First-principles data

r²SCAN run on Sr6Sn2Si (P-62m) finished: interband part of Im ε(ω) at a photon energy of 0.5 eV = 4.6, interband part of Im ε(ω) at a photon energy of 0.75 eV = 2.7, interband part of Im ε(ω) at a photon energy of 1 eV = 3.6, interband part of Im ε(ω) at a photon energy of 1.25 eV = 7.8, interband part of Im ε(ω) at a photon energy of 1.5 eV = 12, interband part of Im ε(ω) at a photon energy of 2 eV = 19
HSE06 run on Rb2NaTiF6 (Immm, No. 71) finished: electronic dielectric constant = 2.11, refraction index = 1.45, n_max − n_min = 0.004, reflectance in the transparent region below the gap = 0.034, high-frequency polarizability α_∞ = 9.88 Å³ per formula unit
r²SCAN run on Y2Fe2Ga2C (C2/m, No. 12) finished: modulus of rigidity (G) = 43 GPa
rVV10 run on Nb2AgF12 (P-1, No. 2), free-standing 2D crystal, 2 layers finished: cleaving energy = 0.2 J/m^2
r2SCAN+rVV10 run on Sr3In2As4 (C2/c) (remark: without LO-TO splitting) finished: highest optical phonon frequency at Γ = 229 cm^-1
r2SCAN+rVV10 run on Cs4CuAuAs2 (C2/m, No. 12) finished: distance to the convex hull = 0.0 meV/atom, cohesive energy of the solid = 2.68 eV atom⁻¹, mass density = 5.68 g/cm3, energy of formation including the spin-orbit interaction = -0.535 eV atom⁻¹
r2SCAN with spin–orbit coupling run on TaNi14In (P4/mmm) finished: spin magnetization = 0.42 T
HSE06 with spin–orbit coupling run on Ca2W3O8 (Cm, No. 8), conduction electrons finished: Seebeck coefficient S at T = 900 K and doping concentration 1e+18 cm⁻³ = -812 uV/K, Seebeck coefficient S at T = 900 K and doping concentration 1e+19 cm⁻³ = -614 uV/K, Seebeck coefficient S at T = 900 K and doping concentration 1e+20 cm⁻³ = -415 uV/K, Seebeck coefficient S at T = 900 K and doping concentration 1e+21 cm⁻³ = -212 uV/K